formula	symmetry	method	result
Magnéli phase V9O17	-	HSE06	electronic contribution to the dielectric constant 7.82; RI 2.80; Δn 0.408; reflectance in the transparent region below the gap 0.224; electronic contribution to the polarizability 43.2 Å³ per formula unit
tetragonal Pd7ScAs2	I4/mmm, tetragonal	r2SCAN	ε1 at 633 nm -0.70; imaginary part of the relative permittivity at 633 nm 28